Calculated properties

Q: What does r2SCAN+rVV10 give for melt-quenched amorphous Al2O3-P2O5-B2O3 (molar ratio 64:25:11) (remark: a learned potential made the glass)?
A: The density (d) is 2.797 g/cm^3, the Young's modulus of elasticity is 101.102 GPa, the average cation coordination number is 4.204, the bond length (mean) is 1.696 Å and the ΔE_f is -2.916 eV atom⁻¹.

Q: What does DFT (r2SCAN) give for Ti10HgPbSb4 (space group I422, tetragonal)?
A: The theoretical density is 7.60 g/cm^3, the formation energy ΔE_cp relative to the most competing phases is 12 meV atom⁻¹, the cohesive energy of the solid is 4.20 eV atom⁻¹ and the Fermi-level density of states is 0.66 per eV per atom.